{"compound": "Na2ZrCl6", "space_group": "R-3", "method": "r2SCAN+rVV10", "E_f [eV per atom]": -2.2, "experiment": "Na2ZrCl6 (P-3m1): formation enthalpy -1835 kJ/mol (298 K)"}
{"compound": "CsHS2O6F2", "space_group": "C2/c", "method": "DFT-r2SCAN", "E_f [eV per atom]": -1.7}